Calculated properties

NiAu2 (space group C2/m)
functional: DFT-PBEsol
formation energy: 0.06 eV per atom

La₂MgPd₃Sb₄ (space group P4̄m2)
functional: DFT-r2SCAN
electrons per atom (filled shells, Sb 5s): 1.6
band centre from the Fermi level (filled shells, Sb 5s): -9.99 eV
electrons per atom (filled shells, Sb 5p): 3.7
band centre from the Fermi level (filled shells, Sb 5p): -3.59 eV

tribarium silicate (space group P4̄3m)
functional: DFT-r2SCAN
remark: signs depend on the cell's orientation
second-harmonic coefficient (d14): 5.13 pm/V

dhcp praseodymium (space group P6₃/mmc)
functional: DFT-r2SCAN
density: 6.38 g/cm³
experiment: density 6.77 g/cm³ (hex)

Mg₂Pb₅S₅Se₂ (space group Cm), Se_Pb⁰ (site 5 of 5), 42-atom host supercell, chemical potentials taken from the elemental phases
functional: DFT-PBEsol
remark: doubtful: it relaxed to a cell whose proportions differ from the given one's by over 8%
formation energy: 2.24 eV

LaInAl2O6 (space group R32)
functional: SevenNet-l3i5 (machine-learned potential)
formation energy: -2.72 eV per atom

silicon lanthanum oxide glass (Si₀.₆La₀.₄O₁.₈)
functional: r²SCAN+rVV10
remark: a learned potential made the glass
mean Born charge (La): 4.01 e
mean Born charge (O): -1.96 e
mean Born charge (Si): 3.22 e

CrRu₃P₂ (space group Pmc2₁)
functional: DFT-r2SCAN
states at the Fermi level per eV per atom of its element (Cr 3d): 0.79
states at the Fermi level per eV per atom of its element (Ru 4d): 0.77
states at the Fermi level per eV per atom of its element (P 3p): 0.095

LaIrSn₃ (space group I4mm)
functional: DFT-r2SCAN
electrons per atom (filled shells, Sn 5s): 1.4
band centre from the Fermi level (filled shells, Sn 5s): -7.72 eV
electrons per atom (filled shells, Sn 5p): 2.6
band centre from the Fermi level (filled shells, Sn 5p): -3.39 eV

CoZn₂ (space group I4/mmm)
functional: DFT-r2SCAN
density: 6.97 g/cm³
energy above competing phases: 388 meV/atom
cohesive energy: 2.24 eV/atom
states at Fermi level: 0.29 per eV per atom

delafossite copper scandium oxide (space group R3̄m)
functional: HSEsol
formation energy: -2.60 eV per atom

Mg₃CdO₄ (space group P3m1)
functional: PET-OMAD-S (machine-learned potential)
lowest optical phonon at the zone centre (negative if imaginary): 61.65 cm⁻¹
mean lattice thermal conductivity at 300 K: 22.70 W/(m K)
lattice thermal conductivity across the c axis at 300 K: 30.50 W/(m K)
lattice thermal conductivity along the c axis at 300 K: 7.095 W/(m K)
mean lattice thermal conductivity at 300 K with a single isotope of each element: 24.27 W/(m K)

Mg2Pt2H (space group Cmce)
functional: DFT-PBEsol
volume: 13.0 Å³ per atom

MgGaVO₄ (space group P4₁22)
functional: r²SCAN+U
energy above hull: 0.0 meV/atom
density: 4.81 g/cm³

Ba₆NiCu (space group P3̄1c), Zn_Ni, 1-in-4 replacement
functional: DFT-PBEsol
substitution energy: 0.00 eV

La2Zn2Ge (space group C2/m)
functional: DFT-r2SCAN
states at the Fermi level: 0.65 per eV per atom

gadolinium fluoride sulfate (space group Pnma)
functional: r²SCAN and HSE06
strongest infrared line: 1000 cm-1
strongest infrared line's intensity: 1222 km/mol
total infrared intensity: 4972 km/mol
highest polar longitudinal frequency: 1283 cm-1

Ga₄AsP₃ (space group P4̄3m), XPS P 2p signal, reference: CoP, in space group 62
functional: DFT-r2SCAN
binding energy from the valence band top: 128.06 eV
binding energy shift: -1.44 eV
initial state part of the shift: -1.89 eV
screening part of the shift: 0.44 eV

a-HfSiO₄–crystalline Zr₃AlN₄ interface, with 4.5 O/nm² at the interface
functional: DFT-r2SCAN
remark: a learned potential made the glass
work function of the parted electrode: 4.633 eV

RbCuPaTe₃ (space group Cmcm)
functional: r²SCAN+rVV10
sizes of spin moments (with spin-orbit coupling, Pa): 0.97 μB

SrIn₂Se₄ (space group Cccm)
functional: r²SCAN+rVV10
energy above hull: 9 meV/atom
cohesive energy: 3.78 eV/atom
density: 5.17 g/cm³

Mn₂CoB₂ (space group P4/mbm)
functional: DFT-r2SCAN
formation energy: -0.40 eV per atom

ScRh₂PtB (space group P4/mmm)
functional: DFT-PBEsol
density of states within about 0.4 eV of the Fermi level: 0.160 states/eV per atom

AuGaAl (space group P4/nmm)
functional: DFT-r2SCAN
wavelength (dip in reflectance): 530 nm
reflectance (dip in reflectance): 45 %